Computed values

Crystal; Space group; System; Functional; Result
baddeleyite-type TaNO; -; biaxially strained by -1% in the (001) plane; r2SCAN+D3(BJ)-ATM; "mean electronic relative permittivity 7.919; long-wavelength refractive index (mean over directions) 2.814"
MnGaAl3; Imma; -; r²SCAN; bulk modulus 85 GPa
SiF4; I-43m, No. 217; -; r2SCAN+rVV10; theoretical band gap 8.8 eV
potassium chromium titanium sulfide (K2Cr2TiS6); C2/m, No. 12; -; r²SCAN; largest spin moment within a sphere 2.73 μB